Computed values

SrNiSiN (space group No. 129) was studied in DFT-r2SCAN, where its unscreened plasma energy of free electrons equals 3.00 eV, its least unscreened plasma energy over polarisations equals 1.86 eV, its lowest plasmon equals 15.01 eV, its sunlight absorbed by an opaque piece equals 60 %, its daylight through a 10 nm film equals 49 % and its width of hyperbolic range equals 0.00 eV.
ErMnGe (space group No. 62) was studied in DFT-r2SCAN, where its unscreened plasma energy of free electrons equals 1.96 eV, its least unscreened plasma energy over polarisations equals 1.83 eV, its lowest plasmon equals 15.76 eV, its sunlight absorbed by an opaque piece equals 51 %, its daylight through a 10 nm film equals 29 % and its width of hyperbolic range equals 0.00 eV.
Within DFT-r2SCAN, Y2In3Ga3 (space group Pmmm) is found to have a unscreened plasma energy of free electrons of 6.13 eV, a least unscreened plasma energy over polarisations of 5.70 eV, a lowest plasmon of 13.08 eV, a plasmonic quality −ε1/ε2 at 633 nm of 0.50, a sunlight absorbed by an opaque piece of 28 % and a daylight through a 10 nm film of 15 %.
Within DFT-r2SCAN, Pd9Ga2Sn (space group No. 123) is found to have a unscreened plasma energy of free electrons of 4.26 eV, a least unscreened plasma energy over polarisations of 4.14 eV, a plasmonic quality −ε1/ε2 at 633 nm of 0.18, a sunlight absorbed by an opaque piece of 38 %, a daylight through a 10 nm film of 15 % and a width of hyperbolic range of 0.00 eV.